1. Fe2CoMn (space group P4/mmm): PBEsol (remark: other calculations of this phase find no net moment) net moment per formula unit 7.40 μB
2. CoAs2O6 (space group P-31m): TPSSh (remark: not the ground state) net moment per formula unit 3.00 μB
3. VTa2B4 (space group Immm): PBEsol net moment per formula unit 0.00 μB
4. Cu2SmGe2 (space group I4/mmm): r2SCAN (remark: 4f moments left out) net moment per formula unit 0.00 μB
5. Ti20ZrPt3Ba24O72 (space group P3m1): r2SCAN net moment per formula unit 0.00 μB
6. Ni2Co3Ru (space group Amm2): HISS (remark: another spin order may be lower) net moment per formula unit 9.31 μB
7. NpHgTl2I6 (space group R3): r2SCAN+U net moment per formula unit 3.0 μB
8. KSbS3 (space group P21): r2SCAN net moment per formula unit 0.00 μB
9. Pb3As2O8 (space group C2/c): HSE06 net moment per formula unit 0.00 μB
10. LiSrNb2O6F (space group I-4m2): r2SCAN net moment per formula unit 0.00 μB
11. TiHf3N5 (space group P-1): r2SCAN net moment per formula unit 0.00 μB
12. TlSe-type GaInTe2 (space group I4/mcm): r2SCAN+rVV10 net moment per formula unit 0.00 μB
13. PdNiAc2O6 (space group P21/c): r2SCAN+rVV10 net moment per formula unit 0.00 μB
14. BiTlMg (space group Pnma): r2SCANh net moment per formula unit 0.00 μB
15. Nb2Mn4Ga3C3 (space group Cmcm): r2SCAN net moment per formula unit 10.99 μB
16. Bi4Ba8O3 (space group C2): r2SCAN+rVV10 net moment per formula unit 0.00 μB
17. B27 FeB: PBEsol net moment per formula unit 1.15 μB
18. CrZrN2 (space group P-3m1): PW91 (remark: not the ground state) net moment per formula unit 2.38 μB
19. Ru2SrO6 (space group P-31m): HSE06 net moment per formula unit 0.00 μB
20. MnIrSr3O7 (space group I4mm): r2SCAN (remark: another spin order may be lower) net moment per formula unit 4.64 μB
21. NiPt5Mn6 (space group Pmmm): PBE (remark: another spin order may be lower) net moment per formula unit 26.35 μB
22. Hf2Te (space group P4/nmm): r2SCAN+rVV10 net moment per formula unit 0.00 μB
23. Co3H (space group P63/mmc): r2SCAN net moment per formula unit 5.06 μB
24. NiCa3N (space group Pm-3m): r2SCAN net moment per formula unit 0.00 μB